DFT results

## Cu2HgS [I-42d]
r²SCAN results
EFG tensor eigenvalue Vzz for Cu: -8.10 ×10²¹ V/m²
η of the EFG at Cu: 0.27
magnitude of the Cu quadrupole coupling constant: 43.1 MHz
highest zero-field quadrupole resonance frequency of the Cu nuclei: 21.8 MHz
EFG tensor eigenvalue Vzz for S: 2.69 ×10²¹ V/m²
η of the EFG at S: 0.00

## Pd7Au2 [P-31m]
r²SCAN results
magnetic moment: 0.22 μ_B/atom

## Ca2TiO4 [Pnma], N_O, 4c position, (x, y, z) = (0.05, 0.25, 0.72)
r2SCAN with HSE06 band edges results
remark: further charges may be stable
acceptor ionization energy (-/0): 2.62 eV
(-/0) defect level below the bottom of the conduction band: 3.21 eV

## crystalline CrNb/ZrO2, interfacial oxygen 7 nm⁻²
r²SCAN results
remark: a learned potential made the glass
metal work function after separation from the dielectric: 5.243 eV
unrelaxed interfacial separation energy per unit area: 3.722 J m⁻²

## C8H9NO3 [P21]
r2SCAN+rVV10 results
valence-band separation Ev1 − Ev2: 0.06 eV

## Mg14AlCr3O6(CO3)14 [R3]
r²SCAN results
E_hull (compound itself excluded from the hull): 42 meV atom⁻¹

## VMo2Se2Te4 [P3m1], in the HfMo2Se2Te4 lattice
HSE06 results
theoretical band gap: 0.00 eV

## pyrochlore La2Sn2O7
r²SCAN results
mean La Bader volume: 18.1 Å³
mean Sn Bader volume: 10.2 Å³
mean O Bader volume: 14.0 Å³

## CdLa3O [Pm-3m], -1% uniaxial strain parallel to [110]
PBEsol results
frequency of the lowest Γ-point optical mode (negative values denote imaginary frequencies): 68.18 cm⁻¹

## Li6ZnO4 [P42/nmc]
r²SCAN results
optical dielectric constant calculated with r2SCAN: 2.97

## Cs2ZrSe3 [Cmcm], electrons
HSE06 with spin–orbit coupling results
Seebeck coefficient (1e+18 cm⁻³ doping, 900 K): -670 μV/K
Seebeck coefficient (1e+19 cm⁻³ doping, 900 K): -471 μV/K
Seebeck coefficient (1e+20 cm⁻³ doping, 900 K): -272 μV/K
Seebeck coefficient (1e+21 cm⁻³ doping, 900 K): -64 μV/K

## BaAl2 [P6/mmm]
r²SCAN results
Ba 5d PDOS at EF (states/eV/Ba atom): 0.54
Al 3p PDOS at EF (states/eV/Al atom): 0.60

## Rb2TeF8 [Imm2]
r2SCAN with spin–orbit coupling results
r2SCAN gap with SOC: 3.74 eV

## Y8GeAs3Se4 [R-3m]
r²SCAN results
Drude plasma frequency: 4.34 eV
Fermi velocity vF (rms): 7.85 ×10⁵ m/s
ρ0 × λ: 21.1 ×10⁻¹⁶ Ω m²
lowest plasma frequency ωp: 4.14 eV
maximum plasma frequency: 4.43 eV
best-axis ρλ: 20.6 ×10⁻¹⁶ Ω m²

## In2Ga5Sb7 [R3m], V_Ga^{0} (site 4 of 5), 42-atom supercell
r²SCAN results
mean outward displacement of first-shell atoms from the defect site: -0.225 Å
largest displacement of a host atom: 0.351 Å

## Ca2Ag3Cl8 [C2/m]
r2SCAN+rVV10 results
4d orbital population per Ag atom (occupied states): 9.8
silver 4d band centre (filled states only, valence band top at zero): -2.15 eV
3p orbital population per Cl atom (occupied states): 5.6
chlorine 3p band centre (filled states only, valence band top at zero): -2.45 eV